Calculated properties

| Compound | Symmetry | System | Theory | Remark | Result |
|---|---|---|---|---|---|
| TmPt2Si2 | I4/mmm | (101) surface, ending in half a plane of Tm over Pt | r²SCAN | - | work function φ 3.65 eV |
| CaSeO4 (calcium selenate) | C2/c | - | HSE06 | - | calculated band-gap energy 2.95 eV |
| Pd-Ag compound Pd7Ag6 | R-3m | (10-11) surface, 8.8 Å thick layer | PBEsol | - | surface energy 1.29 J/m² |
| barium bismuth indium sulfide Ba2BiInS5 | Cmc2_1 | - | r2SCAN+rVV10 and r2SCAN | - | C44 21.3 GPa; C55 36.8 GPa; C66 26.1 GPa |
| ferroelectric LiNbO3 | R3c | Sn on Nb's site | r2SCAN with HSE06 band edges | further charges may be stable | photoluminescence linewidth at 300 K for recombination of a conduction-band electron with the defect in charge state 0 0.71 eV |
| Mg3CoPd2Sn3 | P-62m | - | r²SCAN | - | formation enthalpy -0.37 eV/atom |
| rubidium silver copper telluride Rb2AgCuTe2 | P-6m2 | constrained to the K2AgCuTe2 lattice | LDA | - | calculated lowest direct band-gap energy E_dir 0.358 eV |
| MgRuCl6 | P-31m | - | HSE06 | - | calculated band-gap energy 1.86 eV |